| Compound | Space group | Method | Remark | Result |
|---|---|---|---|---|
| rhombohedral MgTaC2 | R-3m, No. 166 | r²SCAN | - | unit cell volume (hexagonal axes, 12 atoms) 138.8 Å³ |
| anti-CdI2-type Ta2C | - | rVV10 | - | unit cell volume 42.54 Å³; number of formula units Z 1 |
| PbSb2O6-type CaSb2O6 | - | rev-vdW-DF2 | - | unit cell volume 121.7 Å³; number of atoms in the cell 9 |
| CsCl-type RbI | - | GGA-PBEsol | - | unit cell volume (2 atoms) 82.69 Å³ |
| tetragonal TaVSi2As2 | P4mm, No. 99 | PET-OMat-S (machine-learned potential) | - | unit cell volume 92.44 Å³; number of atoms in the cell 6 |
| orthorhombic CsKMgCdSb2 | Pmm2, No. 25 | BEEF-vdW | - | unit cell volume 219.6 Å³; number of formula units Z 1 |
| orthorhombic KInCl4 | Cmcm, No. 63 | r²SCAN | - | unit cell volume 801.4 Å³; number of formula units Z 4 |
| TaZn2 | Fd-3m | GGA-PBEsol | - | unit cell volume 343.6 Å³; number of formula units Z 8 |
| orthorhombic AgMg2AlS4 | Pmn21, No. 31 | r²SCAN | - | unit cell volume 352.6 Å³; number of formula units Z 2 |
| orthorhombic Ga2NAs | Pmc21, No. 26 | GGA-PBEsol | - | unit cell volume 130.5 Å³; number of formula units Z 2 |
| cubic EuMoN3 | Pm-3m, No. 221 | GGA-PBE | - | unit cell volume 63.10 Å³; number of formula units Z 1 |
| trigonal In4NPAs2 | P3m1, No. 156 | GGA-PBEsol | - | unit cell volume (Z = 1) 192.7 Å³ |
| rhombohedral KCu4Sn2 | R-3m, No. 166 | r²SCAN | - | unit cell volume (hexagonal axes) 437.6 Å³; number of formula units Z 3; volume per atom 20.84 Å³ |
| hexagonal BaLu2Zr | P-6m2, No. 187 | GGA-PBEsol | - | unit cell volume (4 atoms) 120.8 Å³ |
| CaFe2O(AsO4)2 | Pnma | r²SCAN+U | - | unit cell volume 717.9 Å³; number of atoms in the cell 56; volume per atom 12.82 Å³ |
| rhombohedral Pt3Cu3Al2 | R-3m, No. 166 | EAM (force field) | - | unit cell volume (hexagonal axes, 24 atoms) 315.1 Å³ |
| cubic Ag3AsO4 | P-43n, No. 218 | SG4 | - | unit cell volume 227.6 Å³; number of atoms in the cell 16; volume per atom 14.22 Å³ |
| orthorhombic NbNi5 | Cmmm, No. 65 | mBEEF | - | unit cell volume (Z = 2) 136.4 Å³ |
| monoclinic NbMo2S4 | C2/m, No. 12 | MS-PBEl | - | unit cell volume 234.0 Å³; number of formula units Z 2 |
| orthorhombic Mg3UN4 | Cmmm, No. 65 | r²SCAN | - | unit cell volume 185.8 Å³; number of formula units Z 2 |
| Ga2S2Se | P-3m1 | PBE+D3(BJ) | - | unit cell volume (5 atoms) 113.6 Å³ |
| orthorhombic SiC | Imm2, No. 44 | PET-OMAD-S (machine-learned potential) | - | unit cell volume (12 atoms) 127.5 Å³ |
| orthorhombic VFeCu4 | Cmmm, No. 65 | GGA-PBEsol | doubtful | unit cell volume (12 atoms) 136.5 Å³ |
| tetragonal NiTi | I4/mmm, No. 139 | SevenNet-l3i5 (machine-learned potential) | - | unit cell volume (Z = 16) 435.9 Å³ |